compound	symmetry	case	theory	remark	result
hexagonal Mg3 Pt1 Rh2 Y3	P6̄2m, no. 189	-	DFT-r2SCAN	-	unscreened Drude ħω_p 3.28 eV; lowest bare plasma energy over all polarisations 2.95 eV; ħω of the lowest plasmon 11.83 eV; quasi-static Q_LSPR (−ε_1/ε_2) at 633 nm 0.31; solar-weighted absorptance of an optically thick sample 38 %; T_vis of a 10 nm film 25 %
triclinic Ag2 Cl8 Rb1 Re1	P1̄, no. 2	-	r²SCAN+rVV10	-	magnetic moment at the Ag site -0.13 μB; magnetic moment at the Re site 1.62 μB
monoclinic hafnium(IV) oxide	P2₁/c, no. 14	N-C pair (NO–CO)	PBE0	the host may rearrange around C_O–N_O(+5); a level of C_O–N_O may be missing	(5+/3+) level relative to the valence band maximum 2.53 eV
orthorhombic Al2 Nd1 O6 Pm1	Imm2, no. 44	-	DFT-r2SCAN	-	ΔE(VB1–VB2) 0.01 eV
hexagonal K3 O7 Sc1 Si2	P6₃/mmc, no. 194	n-type carriers	r²SCAN+SOC	-	maximum PF/τ at 300 K 3.2 ×10¹⁰ W/(m K² s); maximum PF/τ at 600 K 8.8 ×10¹⁰ W/(m K² s)
monoclinic Ag2 Ge1 Se2 Te2 Zn1	C2, no. 5	-	DFT-r2SCAN	-	average distance from the Ge site to its 4 nearest neighbors 2.515 angstrom
D03 Fe₃Al (110)/cubic MgAl₂O₄ (110) interface	-	-	r²SCAN+rVV10	this method failed a lab check: work of separation	separation work 1.51 J/m^2
rhombohedral Pb1 Sb2 Te4	R3̄m, no. 166	temperature: 600, bands: hse06, carriers: holes, doping: 19	AMSET without the carriers' screening of phonons (r²SCAN's bands fitted to HSE06's, with spin-orbit coupling)	-	relative contribution of polar optical phonons to hole scattering in the pure crystal at 600 K 86 %; 1/τ_POP (holes, pure crystal, 600 K) 75.2 per ps; Seebeck coefficient calculated with AMSET at 600 K and a hole concentration of 10¹⁹ cm⁻³ 250 uV/K